Calculated properties

compound; space group; theory; remark; K_0 [GPa]
La1 Ni1 Si1 Sn1; Cmcm; r2SCAN meta-GGA; -; 91
Ge1 N4 Si1 Zn2; I-42m; r2SCAN meta-GGA; -; 206
B2 Co3 Hf1; P6/mmm; r2SCAN meta-GGA; -; 273
C1 Ge3 Hf1 Si3; R3m; PET-OMat-S (machine-learned potential); -; 90
Be1 O4 Zn3; I-42m; r2SCAN+rVV10; -; 170
Bi1 In1 S1; Pnma; r2SCAN+rVV10; -; 32
K4Er(P3O9)2Cl·3H2O; P63/m; r2SCAN meta-GGA; -; 28
C1 Hf3 N3 Nb1; Amm2; DFT (PBEsol); doubtful: two programs disagree under PBEsol; 283